filled skutterudite Ru4LaSb12 was studied in PBE, where its unit-cell volume (34 atoms) equals 828.6 Å³.